Simulation summary

According to r²SCAN, Ba3Y4O9 (R3) (window: 620 700) has a phonon frequency ω of the strongest Raman-active mode with 620 < ω < 700 cm⁻¹ of 656 1/cm, a dS/dΩ of the strongest Raman line within 620–700 cm⁻¹ of 0.1 10⁻⁹ per cm and steradian, a total Raman scattering efficiency in the 620–700 cm⁻¹ range (excluding LO modes) of 0.1 10⁻⁹ per cm and steradian, a Raman area ratio A_peak/A_total (strongest peak within 620–700 cm⁻¹ over full spectrum) of 0.00 % and an ω_max(Γ) without LO-TO splitting of 656 1/cm.